DFT results

Within DFT-r2SCAN, trigonal Tl2Ca2N (space group P-3m1) is found to have a reflection dip wavelength λ_dip of 600 nm and a reflectance at the dip of 55 %. Within DFT-r2SCAN, orthorhombic SnNi4As3 (space group Imm2) is found to have a reflection dip wavelength λ_dip of 440 nm and a reflectance at the dip of 39 %. rhombohedral SnAu4Mg2Y (space group R-3m) was studied in DFT-r2SCAN, where its reflection dip wavelength λ_dip equals 670 nm and its reflectance at the dip equals 62 %. orthorhombic IrRu5Nb2 (space group Pbam) was studied in DFT-r2SCAN, where its reflection dip wavelength λ_dip equals 610 nm and its reflectance at the dip equals 58 %.